ordered Ta<sub>2</sub>Mo<sub>0.5</sub>W<sub>0.5</sub>Fe (P4/mmm), 2:2 superlattice / PBEsol+DMFT / highest long-lived on-site d-electron moment in the paramagnetic (PM) phase 0.486 Bohr magnetons / largest instantaneous d-electron local moment 1.782 Bohr magnetons / effective mass enhancement 1.376
palladium diphosphide (PdP<sub>2</sub>) (C2/c), n-type conduction / HSE06+SOC / peak thermoelectric power factor per relaxation time at 300 K for a thermopower magnitude of 100 μV/K or more 8.9 ×10¹⁰ W/(m K² s) / peak thermoelectric power factor per relaxation time at 600 K for a thermopower magnitude of 100 μV/K or more 42 ×10¹⁰ W/(m K² s)
ordered Hf<sub>0.875</sub>Zr<sub>0.125</sub>N (P-1), V<sub>N</sub><sup>×</sup> center (site 1 of 4), supercell size: 32 atoms, reference: pure elements / PBEsol / E<sub>form</sub> 3.28 eV
RbBa<sub>4</sub>Sb<sub>3</sub>O (I4/mcm), holes / r²SCAN+SOC (remark: The undoped crystal's own electrons and holes change the coefficient by 10 μV/K or more up to 10¹⁸ per cm³ at 900 K, and the second set's often at heavier doping and lower temperature too. Those values hang on the gap, and on giving electrons and holes the same relaxation time. r2SCAN usually makes a gap too narrow. HSE06 gives these bands a gap of 1.51 eV) / Seebeck coefficient at 600 K and a carrier concentration of 1e+18 cm⁻³ 669 uV/K / Seebeck coefficient at 600 K and a carrier concentration of 1e+19 cm⁻³ 471 uV/K / Seebeck coefficient at 600 K and a carrier concentration of 1e+20 cm⁻³ 276 uV/K / Seebeck coefficient at 600 K and a carrier concentration of 1e+21 cm⁻³ 97 uV/K
Ti5Ir (Cmmm) / PET-OMat-S (machine-learned potential) / V/N 16.1 Å³ per atom
Sr2CN2F2 (P-3m1), -1% uniaxial strain along [1-100] / PBEsol / softest optical mode frequency at q = 0 (negative if unstable) 70.42 1/cm
Ca<sub>4</sub>AuGa (C2/c) / r2SCAN / interband contribution to ε<sub>2</sub> at 3 eV 2.9 / interband contribution to ε<sub>2</sub> at 5 eV 4.0
BeHg4Se5 (I-4) / PET-OMAD-S+D3(BJ) (machine-learned potential) / softest optical mode frequency at q = 0 (negative if unstable) 23.78 1/cm
La3Au4Al2 (C2/m) / r2SCAN (remark: metallic, and in good metals electrons carry most of the heat) / B/G 4.00 / longitudinal sound velocity 3.34 km/s / shear sound velocity 1.45 km/s / average sound velocity 1.63 km/s / T<sub>Debye</sub> 169 K / amorphous limit of the lattice thermal conductivity 0.42 W/mK
LuYMn4 (I-4m2), double counting: fixed, bands: pbesol, kelvin: 600 / PBEsol+DMFT at 600 K with a fixed double counting / magnetic-ion contribution to the states at the poorer edge of the DMFT gap (0 if there is no gap or a wide band sets it) 0.00 %
Ta4NiH5 (P2/m) / a learned potential, on a structure that the potential relaxed and DFT didn't / MLIP-relaxed volume (no DFT relaxation) 9.67 Å³ per atom / energy of formation ΔE<sub>f</sub> from a machine-learned interatomic potential at the geometry optimized with that potential rather than DFT -0.063 eV/atom / MLIP energy above competing phases (MLIP-relaxed structure, no DFT relaxation) 128 meV/atom
SrNi3Ge2 (P63/mmc) / r2SCAN (remark: metallic, and in good metals electrons carry most of the heat) / electronic thermal conductivity from the Wiedemann–Franz law at 300 K 58 W/mK / B/G 2.60 / longitudinal sound velocity 4.72 km/s / shear sound velocity 2.38 km/s / average sound velocity 2.67 km/s / T<sub>Debye</sub> 311 K / amorphous limit of the lattice thermal conductivity 0.81 W/mK
LaY<sub>2</sub>ScSe<sub>6</sub> (R3) / r²SCAN+rVV10 / formation energy from the elements -2.10 eV/atom
Am<sub>3</sub>CmZr<sub>4</sub>O<sub>14</sub> (R-3m) / r2SCAN / shortest Zr–O distance 2.09 Å / shortest Am–O distance 2.31 Å / minimum Cm–O interatomic distance 2.32 Å
Ti<sub>3</sub>WAl<sub>2</sub> (P4/mmm) / r2SCAN / shortest Ti–W distance 2.71 Å / shortest Ti–Al distance 2.76 Å
C9H4N3OSTl (P21/c) / r²SCAN+rVV10 / S 3p electron count per atom (filled states) 3.8 / occupied S 3p band centre relative to the VBM -3.85 eV